Q: What does r2SCAN+rVV10 give for Ba4NiPd (C2/c)?
A: The energy above the hull (EAH) is 90 meV atom⁻¹, the E_coh is 3.17 eV/atom, the density of states at the Fermi level is 0.51 per eV per atom, the unrenormalized Sommerfeld coefficient γ0 is 7.26 mJ/(mol K²) and the ρ is 4.66 g/cm^3.

Q: What does r2SCAN meta-GGA give for Ca4Ge3Ni4 (Cmcm)?
A: The energy above the hull (EAH) is 0.0 meV atom⁻¹, the E_coh is 4.04 eV/atom, the density of states at the Fermi level is 0.42 per eV per atom, the unrenormalized Sommerfeld coefficient γ0 is 10.9 mJ/(mol K²) and the ρ is 4.82 g/cm^3.

Task: estimate the r2SCAN meta-GGA result for Y3Ni2B2N3 (I4/mmm).
Answer: energy above the hull (EAH) 0.0 meV atom⁻¹, E_coh 6.21 eV/atom, density of states at the Fermi level 0.26 per eV per atom, unrenormalized Sommerfeld coefficient γ0 6.1 mJ/(mol K²) and ρ 6.18 g/cm^3

Task: estimate the r2SCAN meta-GGA result for RhSb (Pnma).
Answer: energy above the hull (EAH) 0.0 meV atom⁻¹, E_coh 4.52 eV/atom, density of states at the Fermi level 0.37 per eV per atom, unrenormalized Sommerfeld coefficient γ0 1.74 mJ/(mol K²), ρ 10.01 g/cm^3 and formation energy per atom including spin-orbit coupling -0.515 eV/atom
When it is measured, the density is 10.27 g/cm³ (X-ray density).

Q: What does r2SCAN meta-GGA give for GaLa2Si3 (Imm2)?
A: The energy above the hull (EAH) is 0.0 meV atom⁻¹, the E_coh is 4.88 eV/atom, the density of states at the Fermi level is 0.36 per eV per atom, the unrenormalized Sommerfeld coefficient γ0 is 5.10 mJ/(mol K²) and the ρ is 5.39 g/cm^3.

Task: estimate the r2SCAN meta-GGA result for Al2GaSc3 (P4/mmm).
Answer: energy above the hull (EAH) 39 meV atom⁻¹, E_coh 4.21 eV/atom, density of states at the Fermi level 0.38 per eV per atom, unrenormalized Sommerfeld coefficient γ0 5.40 mJ/(mol K²) and ρ 3.77 g/cm^3

Task: estimate the r2SCAN meta-GGA result for Au4CuMn (P4/mmm).
Answer: energy above the hull (EAH) 29 meV atom⁻¹, E_coh 3.62 eV/atom, density of states at the Fermi level 0.30 per eV per atom, unrenormalized Sommerfeld coefficient γ0 4.32 mJ/(mol K²), ρ 15.45 g/cm^3 and formation energy per atom including spin-orbit coupling -0.156 eV/atom

Task: estimate the r2SCAN meta-GGA result for YRu2B2 (Fddd).
Answer: energy above the hull (EAH) 0.0 meV atom⁻¹, E_coh 6.44 eV/atom, density of states at the Fermi level 0.26 per eV per atom, unrenormalized Sommerfeld coefficient γ0 3.10 mJ/(mol K²) and ρ 7.28 g/cm^3

Task: estimate the r2SCAN meta-GGA result for C2ScZr3 (P-3m1).
Answer: energy above the hull (EAH) 98 meV atom⁻¹, E_coh 6.69 eV/atom, density of states at the Fermi level 0.51 per eV per atom, unrenormalized Sommerfeld coefficient γ0 7.26 mJ/(mol K²) and ρ 5.39 g/cm^3

Task: estimate the r2SCAN meta-GGA result for Nb2WAu (Cmmm).
Answer: energy above the hull (EAH) 54 meV atom⁻¹, E_coh 6.15 eV/atom, density of states at the Fermi level 0.59 per eV per atom, unrenormalized Sommerfeld coefficient γ0 5.60 mJ/(mol K²), ρ 13.75 g/cm^3 and formation energy per atom including spin-orbit coupling -0.103 eV/atom

Task: estimate the r2SCAN meta-GGA result for Mg14ZrGa (Amm2).
Answer: energy above the hull (EAH) 76 meV atom⁻¹, E_coh 2.04 eV/atom, density of states at the Fermi level 0.46 per eV per atom, unrenormalized Sommerfeld coefficient γ0 17.3 mJ/(mol K²) and ρ 2.38 g/cm^3

Q: What does r2SCAN meta-GGA give for Fe3NiZr2 (P63/mmc)?
A: The energy above the hull (EAH) is 61 meV atom⁻¹, the E_coh is 5.20 eV/atom, the density of states at the Fermi level is 0.61 per eV per atom, the unrenormalized Sommerfeld coefficient γ0 is 8.58 mJ/(mol K²) and the ρ is 7.77 g/cm^3.

Task: estimate the r2SCAN meta-GGA result for Cu3Si (Pmmn).
Answer: energy above the hull (EAH) 12 meV atom⁻¹, E_coh 4.15 eV/atom, density of states at the Fermi level 0.24 per eV per atom, unrenormalized Sommerfeld coefficient γ0 2.32 mJ/(mol K²) and ρ 7.80 g/cm^3

Q: What does r2SCAN meta-GGA give for Ni5Al2 (Cccm)?
A: The energy above the hull (EAH) is 105 meV atom⁻¹, the E_coh is 4.71 eV/atom, the density of states at the Fermi level is 0.50 per eV per atom, the unrenormalized Sommerfeld coefficient γ0 is 8.19 mJ/(mol K²) and the ρ is 7.18 g/cm^3.

Q: What does r2SCAN meta-GGA give for LaPt4Sn12 (Im-3)?
A: The energy above the hull (EAH) is 8 meV atom⁻¹, the E_coh is 4.32 eV/atom, the density of states at the Fermi level is 0.51 per eV per atom, the unrenormalized Sommerfeld coefficient γ0 is 20.2 mJ/(mol K²), the ρ is 9.21 g/cm^3 and the formation energy per atom including spin-orbit coupling is -0.442 eV/atom.

Task: estimate the r2SCAN meta-GGA result for Ag2AuBa8 (C2/m).
Answer: energy above the hull (EAH) 28 meV atom⁻¹, E_coh 2.54 eV/atom, density of states at the Fermi level 0.84 per eV per atom, unrenormalized Sommerfeld coefficient γ0 21.8 mJ/(mol K²), ρ 4.38 g/cm^3 and formation energy per atom including spin-orbit coupling -0.228 eV/atom